With r2SCAN+U, we obtain for MnGe2O6 (P42/mnm) a C11 of 328 GPa, a C12 of 208 GPa, a C13 of 164 GPa, a C33 of 565 GPa, a C44 of 162 GPa and a C66 of 252 GPa.